With HSE06, we obtain for InGeF₃ [P2₁/m] a computed band gap of 3.52 eV.